According to r²SCAN, scandium tellurate (Sc2TeO6) (P212121) has a unit-cell volume (Z = 4) of 427.7 Å³.
At the r²SCAN level, AlInCu2O4 (C2/c) shows a cell volume V of 373.4 Å³ and a number of atoms in the cell of 32.
At the r²SCAN level, ZrHf2Y3P6 (C2/m) shows a unit cell volume (Z = 2) of 484.3 Å³.
According to MACE-MPA-0 (machine-learned potential), dicalcium iron hexahydride (Ca2FeH6) (Fm-3m) has a cell volume of 338.2 Å³, a number of formula units Z of 4 and a volume per atom of 9.395 Å³.
At the r²SCAN level, Ga2Fe3Ge (P6/mmm) shows a unit cell volume of 88.08 Å³ and a number of atoms in the cell of 6.
At the rev-vdW-DF2 level, hexagonal GeSb4Te7 (P-3m1) shows a volume of the conventional unit cell of 379.4 Å³ and a number of atoms in the cell of 12.
At the r²SCAN level, W5Pt (Cmmm) shows a unit cell volume of 189.9 Å³, a number of formula units Z of 2 and a volume per atom of 15.82 Å³.
According to PBEsol, Ge3Sn2C3 (Fmm2) has a unit cell volume (Z = 4) of 520.9 Å³.
At the HSE06 level, Bi6MoO12 (P1) shows a unit cell volume of 342.6 Å³, a number of atoms in the cell of 19 and a volume per atom of 18.03 Å³.
At the rev-vdW-DF2 level, SiZrN2 (P4/mmm) shows a cell volume (Z = 1) of 45.75 Å³.
According to PBE+D3(BJ), InSb3Se6 (R3m) has a cell volume V (hexagonal axes) of 778.6 Å³ and a number of formula units Z of 3.
At the PBE+U level, CoBiO2F2 (C2/c) shows a cell volume (Z = 4) of 323.0 Å³.
At the PBEsol+D3(BJ) level, LaOH (F-43m) shows a volume of the conventional unit cell (Z = 4) of 174.1 Å³.
At the r²SCAN level, Sr2Ge2Si (C2/m) shows a cell volume V of 560.2 Å³ and a number of formula units Z of 4.
At the r²SCAN level, GaZr7 (C2/c) shows a volume of the conventional unit cell (Z = 4) of 708.8 Å³.
According to PBEsol, Pt2Ru4WTa (C2/m) has a unit cell volume of 230.1 Å³ and a number of atoms in the cell of 16.
At the SevenNet-l3i5 (machine-learned potential) level, ordered In0.5Ga0.5 (P-6m2) (remark: doubtful: it relaxed to a cell whose proportions differ from the given one's by over 8%) shows a cell volume V of 46.61 Å³, a number of atoms in the cell of 2 and a volume per atom of 23.30 Å³.
According to r²SCAN+rVV10, PbCaSr (Pnma) has a conventional cell volume of 421.6 Å³ and a number of formula units Z of 4.
At the PET-OMat-S (machine-learned potential) level, NbSiC2 (R3m) shows a cell volume (hexagonal axes, 12 atoms) of 149.6 Å³.
According to PBEsol, CuAu2Sc3 (P4/mmm) has a unit cell volume (6 atoms) of 108.8 Å³.
According to PBE+U, Cr3O5 (C2/c) has a cell volume V (32 atoms) of 327.4 Å³.
At the LDA level, CuAgAl2Te4 (Ama2) shows a unit cell volume (Z = 4) of 906.3 Å³.
According to PET-OMat-S (machine-learned potential), iron monosulfide (FeS) (I-4m2) has a unit cell volume of 64.85 Å³ and a number of atoms in the cell of 4.
According to LDA, InScSi2O7 (C2) has a unit cell volume (Z = 2) of 251.9 Å³.